DFT results

With r2SCAN, we obtain for Ra$_{3}$CaSn$_{2}$O$_{6}$ (#164) a distance to the next valence band of 0.85 eV.
Calculations on ZnPdF6 (R-3) with r2SCAN yield a distance to the next valence band of 0.20 eV.
Calculations on RbErS$_{2}$ (#166) with r2SCAN+rVV10 yield a distance to the next valence band of 0.00 eV.
Calculations on KLiTlF$_{5}$ (#15) with r2SCAN yield a distance to the next valence band of 0.00 eV.